DFT results

r2SCAN+rVV10 predicts that Hf₃Nb₃Ru₄Ir₂ [P4/mmm] has a cell volume (Z = 1) of 196.0 Å³. r2SCAN+rVV10 gives CsAg₂InS₃ [P2₁/c] a cell volume V (28 atoms) of 670.3 Å³. PET-OMat-S (machine-learned potential) gives LaPt₂Ge₂ [I4/mmm] a cell volume V (Z = 2) of 200.1 Å³ and a volume per atom of 20.01 Å³. PBE predicts that InBSb₂ [P4̄m2] has a cell volume (Z = 1) of 108.3 Å³ and a volume per atom of 27.07 Å³. PBEsol predicts that B₃As₂N [Cmc2₁] has a cell volume V of 252.6 Å³, a number of formula units Z of 4 and a volume per atom of 10.52 Å³. r2SCAN gives MgHfSi₂Te₆ [R3] a unit cell volume (hexagonal axes, Z = 3) of 964.2 Å³. PBEsol gives NbSiC₂ [P6₃mc] a unit cell volume of 97.14 Å³, a number of atoms in the cell of 8 and a volume per atom of 12.14 Å³. PET-OMAD-S (machine-learned potential) predicts that InAl2NP2 [I-4m2] has a cell volume V (12 atoms) of 212.7 Å³ and a volume per atom of 17.73 Å³. r2SCAN gives La2Co4InGe3 [P-4m2] a unit-cell volume (10 atoms) of 184.0 Å³. r2SCAN predicts that Li₃NbS₄ [I4̄2m] has a unit cell volume (16 atoms) of 348.0 Å³. AM05 predicts that rocksalt PbSe has a unit-cell volume of 228.8 Å³ and a number of atoms in the cell of 8. rev-vdW-DF2 predicts that ZnCd₂HgS₄ [P4̄2m] has a cell volume V of 196.2 Å³ and a number of formula units Z of 1. r2SCAN gives Ca₃WInAs₅ [Pm] a volume of the conventional unit cell of 1523 Å³ and a number of formula units Z of 6. MACE-MPA-0 (machine-learned potential) gives HfMoN₂ [P4/mmm] a unit cell volume of 44.42 Å³ and a number of atoms in the cell of 4. PBEsol gives Tl₆UO₁₂ [R3̄] a cell volume V (hexagonal axes) of 807.7 Å³, a number of formula units Z of 3 and a volume per atom of 14.17 Å³. r2SCAN predicts that Rb₃CmO₄ [P2/c] has a unit cell volume of 320.8 Å³ and a number of atoms in the cell of 16. r2SCAN gives wurtzite-derived Mg2SbN3 [Cmc21] a volume of the unit cell of 324.0 Å³ and a number of atoms in the cell of 24. r2SCAN+D3(BJ) gives Ba2ZrPdO6 [Fm-3m] a unit cell volume of 544.5 Å³ and a number of formula units Z of 4. r2SCAN gives NiO(OH) [Cmc2₁] a volume of the conventional unit cell of 131.0 Å³ and a number of formula units Z of 4. r2SCAN+rVV10 predicts that pyrite PtP₂ has a conventional cell volume (12 atoms) of 186.4 Å³. PET-OMat-S (machine-learned potential) predicts that Sn2Ge2SeTe3 [Cm] has a unit cell volume (16 atoms) of 475.4 Å³. HSE06 gives RbIrF₆ [R3̄m] a cell volume (hexagonal axes) of 421.5 Å³, a number of formula units Z of 3 and a volume per atom of 17.56 Å³. PET-OMat-S (machine-learned potential) gives Ta2N [P-3m1] a unit cell volume (Z = 1) of 40.57 Å³. LDA predicts that BN [Fmm2] has a unit cell volume (Z = 4) of 70.70 Å³. r2SCAN+D3(BJ) gives AlB₂N₃ [R32] a volume of the conventional unit cell (hexagonal axes, 36 atoms) of 380.0 Å³. PBEsol gives fluorite-type CuAl₂ a volume of the conventional unit cell of 188.2 Å³ and a number of formula units Z of 4. HSE06 predicts that AlGaCO [Pmm2] has a unit cell volume of 46.47 Å³, a number of atoms in the cell of 4 and a volume per atom of 11.62 Å³. r2SCAN predicts that ErPdB4 [Imma] has a unit-cell volume of 521.3 Å³ and a number of formula units Z of 8. EAM (force field) predicts that TaTi₃ [Fm3̄m] has a cell volume (16 atoms) of 284.3 Å³. PET-OMAD-S (machine-learned potential) gives AlPS₄ [I4̄] a unit cell volume of 264.1 Å³ and a number of atoms in the cell of 12. r2SCAN gives NaMgZnF₆ [P4₂nm] a unit cell volume (Z = 2) of 213.5 Å³. PBEsol predicts that Ti₂SnMoS₈ [C2/m] has a unit-cell volume (24 atoms) of 476.0 Å³ and a volume per atom of 19.83 Å³.